Simulation summary

[r²SCAN+U] V5MgO6 (#166): density = 5.24 g/cm^3, decomposition energy (negative if stable) = 28 meV/atom
[r²SCAN] tantalum nitride (#109), non-spin-polarized: density = 15.02 g/cm^3, E_coh = 7.67 eV/atom [measured: TaN (hexagonal, P-62m): cohesive energy = 7.8 eV per atom (atomization enthalpy at 298 K, thermochemical cycle); TaN (phase not stated): density = 13.7 g/cm³]